Computed values

Within r2SCAN, FeGa2Se4 (P-42m) (at 600 K) is found to have an upper cut-off frequency enclosing 50% of the integrated spectral thermal conductivity κ(ω) for 100 nm grains of 52 1/cm and an upper cut-off frequency enclosing 90% of the integrated spectral thermal conductivity κ(ω) for 100 nm grains of 103 1/cm. Rb$_{4}$La$_{3}$YS$_{8}$ (No. 166) (absolute temperature 300 K) was studied in r²SCAN+rVV10, where its upper cut-off frequency enclosing 50% of the integrated spectral thermal conductivity κ(ω) for 100 nm grains equals 51 1/cm and its upper cut-off frequency enclosing 90% of the integrated spectral thermal conductivity κ(ω) for 100 nm grains equals 107 1/cm. BaSrTe4 (P4/nbm) (at 300 K) was studied in r²SCAN+rVV10, where its upper cut-off frequency enclosing 50% of the integrated spectral thermal conductivity κ(ω) for 100 nm grains equals 43 1/cm and its upper cut-off frequency enclosing 90% of the integrated spectral thermal conductivity κ(ω) for 100 nm grains equals 83 1/cm. Within r²SCAN+rVV10, K$_{2}$S$_{2}$ (dipotassium disulfide) (No. 189) (absolute temperature 300 K) is found to have an upper cut-off frequency enclosing 50% of the integrated spectral thermal conductivity κ(ω) for 100 nm grains of 62 1/cm and an upper cut-off frequency enclosing 90% of the integrated spectral thermal conductivity κ(ω) for 100 nm grains of 122 1/cm. Within r2SCAN, ordered Sr$_{0.5}$Ca$_{0.5}$GaN (No. 99) (absolute temperature 600 K) is found to have an upper cut-off frequency enclosing 50% of the integrated spectral thermal conductivity κ(ω) for 100 nm grains of 94 1/cm and an upper cut-off frequency enclosing 90% of the integrated spectral thermal conductivity κ(ω) for 100 nm grains of 360 1/cm. Within r²SCAN+rVV10, BaSn$_{2}$S$_{3}$ (No. 11) (absolute temperature 300 K) is found to have an upper cut-off frequency enclosing 50% of the integrated spectral thermal conductivity κ(ω) for 100 nm grains of 29 1/cm and an upper cut-off frequency enclosing 90% of the integrated spectral thermal conductivity κ(ω) for 100 nm grains of 87 1/cm. Within r2SCAN, NaBa$_{3}$SbO$_{6}$ (No. 167) (absolute temperature 600 K) is found to have an upper cut-off frequency enclosing 50% of the integrated spectral thermal conductivity κ(ω) for 100 nm grains of 55 1/cm and an upper cut-off frequency enclosing 90% of the integrated spectral thermal conductivity κ(ω) for 100 nm grains of 204 1/cm. YAgGe (No. 216) (absolute temperature 600 K) was studied in r2SCAN, where its upper cut-off frequency enclosing 50% of the integrated spectral thermal conductivity κ(ω) for 100 nm grains equals 45 1/cm and its upper cut-off frequency enclosing 90% of the integrated spectral thermal conductivity κ(ω) for 100 nm grains equals 139 1/cm.